Simulation summary

r2SCAN predicts that Ca₆Rh₂In in Immm, no. 71 has a mean atomic volume of 28.2 A^3/atom.